Calculated properties

crystal & symmetry & functional & result \\
\hline
As2GeO7 & #2 & DFT-r2SCAN & mean phonon frequency ⟨ω⟩ for Ge atoms 277 cm^-1; mean phonon frequency ⟨ω⟩ for As atoms 335 cm^-1; mean phonon frequency ⟨ω⟩ for O atoms 496 cm^-1 \\
IrO6PtZn & #163 & DFT-r2SCAN & mean phonon frequency ⟨ω⟩ for Zn atoms 138 cm^-1; mean phonon frequency ⟨ω⟩ for Pt atoms 189 cm^-1; mean phonon frequency ⟨ω⟩ for Ir atoms 193 cm^-1; mean phonon frequency ⟨ω⟩ for O atoms 476 cm^-1 \\
C2TaV & #166 & DFT-r2SCAN & mean phonon frequency ⟨ω⟩ for Ta atoms 152 cm^-1; mean phonon frequency ⟨ω⟩ for V atoms 226 cm^-1; mean phonon frequency ⟨ω⟩ for C atoms 607 cm^-1 \\
Bi2PtRuZr2 & #122 & DFT-r2SCAN & mean phonon frequency ⟨ω⟩ for Zr atoms 169 cm^-1; mean phonon frequency ⟨ω⟩ for Ru atoms 173 cm^-1; mean phonon frequency ⟨ω⟩ for Pt atoms 113 cm^-1; mean phonon frequency ⟨ω⟩ for Bi atoms 111 cm^-1 \\